DFT results

We ran HSE06 + spin-orbit coupling on electrons in the conduction band of SnCa3Te4 (P4/mmm) and found that its Seebeck coefficient at 300 K (doping 1e+18 per cm³) is -382 μV/K, its Seebeck coefficient at 300 K (doping 1e+19 per cm³) is -194 μV/K and its Seebeck coefficient at 300 K (doping 1e+20 per cm³) is -66 μV/K.

When holes in MgSb2Se4 (C2/m) is calculated with HSE06 + spin-orbit coupling, the Seebeck coefficient at 300 K (doping 1e+18 per cm³) is 478 μV/K, the Seebeck coefficient at 300 K (doping 1e+19 per cm³) is 281 μV/K, the Seebeck coefficient at 300 K (doping 1e+20 per cm³) is 104 μV/K and the Seebeck coefficient at 300 K (doping 1e+21 per cm³) is 45 μV/K.

We ran r2SCAN + spin-orbit coupling on electrons in the conduction band of CdSr2As2 (Cmc21) and found that its Seebeck coefficient at 300 K (doping 1e+18 per cm³) is -246 μV/K, its Seebeck coefficient at 300 K (doping 1e+19 per cm³) is -91 μV/K and its Seebeck coefficient at 300 K (doping 1e+20 per cm³) is -28 μV/K.

When electrons in the conduction band of Cu2Y2O2TeSe (P4mm) is calculated with HSE06 + spin-orbit coupling, the Seebeck coefficient at 300 K (doping 1e+18 per cm³) is -354 μV/K, the Seebeck coefficient at 300 K (doping 1e+19 per cm³) is -170 μV/K, the Seebeck coefficient at 300 K (doping 1e+20 per cm³) is -53 μV/K and the Seebeck coefficient at 300 K (doping 1e+21 per cm³) is -56 μV/K.